DFT results

Crystal; Space group; System; Method; Remark; Result; measured
Sn₂AgPt₅(112); P4/mmm, No. 123; slab: large; DFT (r2SCAN); -; "r2SCAN-calculated adsorption energy E_ads for H₂O -0.36 eV; r2SCAN-calculated adsorption energy E_ads for NH₃ -0.72 eV; r²SCAN relative adsorption energy ΔΔE_ads(H₂O − NH₃) 0.36 eV"; -
SbAsSe₃; Pnma, No. 62; Sn_As, in the growth environment that most promotes this defect; r²SCAN+rVV10 with HSE06 band edges; further charges may be stable; formation energy ΔE_f with the Fermi level at the center of the bandgap 0.11 eV; -
C₂H₄As₄; Cc, No. 9; -; DFT (LDA); -; m_e* 0.70 m₀; -
Si/a-Hf₀.₉Al₀.₁O₁.₉₅ interface; -; -; r²SCAN with hybrid band edges; "a learned potential made the glass; this method failed its lab check"; "conduction band offset (Hf₀.₉Al₀.₁O₁.₉₅ relative to Si) 1.176 eV; valence band offset (Si relative to Hf₀.₉Al₀.₁O₁.₉₅) 3.774 eV"; -
ZnNi₁₅Co₄; P4/mmm, No. 123; -; DFT (r2SCAN); -; "ρλ product along the least favorable axis 14.2 ×10⁻¹⁶ Ω m²; transport spin polarization P_t 65 %"; -
β-Al0.75In0.5Ga0.75O3/β-Ga2O3 on β-Ga2O3(−201); -; -; a dielectric-dependent hybrid with spin–orbit coupling; this method failed a lab check: barrier for holes; valence band offset (β-Al₀.₇₅In₀.₅Ga₀.₇₅O₃ relative to β-Ga₂O₃) 0.261 eV; -
Al₅Pt₃Ca; Cmcm, No. 63; -; DFT (r2SCAN); -; "zz component of the Ca electric-field-gradient tensor in its principal axis system 1.28 ×10²¹ V/m²; EFG asymmetry parameter η at the Ca site 0.12; magnitude of C_Q(Ca) 1.26 MHz; highest zero-field quadrupole resonance frequency of the Ca nuclei 0.270 MHz"; -
Zn2SiAs3; Imm2; -; DFT (r2SCAN); -; "interband ε_2 at 0.5 eV 7.5; interband ε_2 at 0.75 eV 7.1; interband ε_2 at 1 eV 7.8; interband ε_2 at 1.25 eV 4.6; interband ε_2 at 1.5 eV 2.7; interband ε_2 at 2 eV 2.0"; -
ZnY₂S₄; Pnma, No. 62; S_Zn; r²SCAN with HSE06 band edges; -; "zero-phonon energy for electron capture at a centre of charge -1 1.95 eV; relaxation energy E_rel (electron capture, initial charge -1) 0.72 eV; average phonon energy for electron capture in charge state -1 25 meV; lower-bound Huang-Rhys factor for capture of an electron by the defect with charge -1 29.5; classical barrier for nonradiative electron capture in the -1 charge state 0.52 eV; PL peak position for radiative electron capture by the -1 charge state 1.23 eV"; -
Rb₂As₃; Fmmm, No. 69; -; HSE06, of the electrons alone, at long wavelengths; -; "birefringence δ 0.372; index of refraction (n) 2.213"; -
Mg5PdGa4; P4/mmm; -; DFT (r2SCAN); -; ΔE_f -0.3 eV atom⁻¹; -
CrRh; C2/m; -; DFT (r2SCAN); -; "Néel temperature 875 K; T_MF 1520 K; Curie-Weiss temperature θ_CW -1860 K; width of the magnon spectrum 411 meV; fastest spin-wave speed 120 km s⁻¹"; -
SnU₃Rb₂S₈; R3m, No. 160; -; r²SCAN+rVV10; -; m_e* 3.30 m₀; -
C₇H₈N₄Te; P2₁, No. 4; -; HSEsol; -; calculated smallest direct gap 2.421 eV; -
Bi₂FeHf₆; P6̄2m, No. 189; -; DFT (r2SCAN); -; "average Hf Bader charge 0.90 e; average Fe Bader charge -2.08 e; average Bi Bader charge -1.65 e"; -
MnBiO4; Cmmm; (010) surface, 10.1 Å film; hybrid DFT (HSE06); -; work function φ 6.2 eV; -
Cs2FeCdC6N6; Fm-3m; at 4 GPa; hybrid DFT (HSE06); -; cell volume per atom 18 Å^3/atom; -
Al₄AuCaGe₂(0001); R3̄m, No. 166; top layer a half layer of Ca, then Ge; DFT (r2SCAN); -; work function φ 2.2 eV; -
MoCoRa₂O₆; Fm3̄m, No. 225; -; r²SCAN+U; -; "mean Ra Bader volume 23.4 Å3; mean Co Bader volume 9.6 Å3; mean Mo Bader volume 8.4 Å3; mean O Bader volume 12.4 Å3"; -
alpha-SnO; P4/nmm; -; optB88-vdW; -; ΔE_f -1.5 eV atom⁻¹; formation enthalpy -280.7 kJ/mol (298 K)
VZr₂SrN₅; Cmc2₁, No. 36; -; DFT (r2SCAN); -; cell volume per atom 12 Å^3/atom; -
Cu₂NaTe₂; P3̄m1, No. 164; wavelength: 633, thickness: 10; r²SCAN, from the optical spectrum; -; intraband plasma energy ħω_p 3.32 eV; -
NaGe₃SbTe₅; Cm, No. 8; -; hybrid DFT (HSE06); -; calculated E_g^dir 1.05 eV; -
Sc2TaC2H2; R-3m; -; DFT (r2SCAN); -; magnetization M 0.0 Bohr magnetons per atom; -
Zn₂AuCa; R3m, No. 160; -; DFT-PBEsol; without LO-TO splitting; top zone-centre optical mode 203 cm⁻¹; -
SnBi₂Te₄; R3̄m, No. 166; -; HSE06+D3; -; magnetization M 0.0 Bohr magnetons per atom; -
Sr6Ag2Al; Fmmm; -; DFT (r2SCAN); -; incompressibility 20 GPa; -
FeKSe₂; C2/c, No. 15; -; r²SCAN+rVV10; -; ΔE_f -0.9 eV atom⁻¹; -
FeYGe; I4/mmm, No. 139; -; DFT (r2SCAN); -; magnetization M 0.7 Bohr magnetons per atom; -
CdAs₂; I4₁22, No. 98; at 3 gigapascals; DFT-PBEsol; -; change in cell volume -5.747 %; -
SnSr₆O₈; Fm3̄m, No. 225; N_O, 24e Wyckoff site, (x, y, z) = (0.21, 0, 0); r²SCAN with HSE06 band edges; further charges may be stable; "ε(+/3+) − E_v 1.20 eV; E_c − ε(+/3+) 2.77 eV; ε(0/+) − E_v 1.38 eV; E_c − ε(0/+) 2.59 eV; ε(−/0) − E_v 2.63 eV; E_c − ε(−/0) 1.34 eV"; -
Mn2CrSi; I4/mmm; -; DFT (LDA); doubtful; ΔE_f -0.2 eV atom⁻¹; -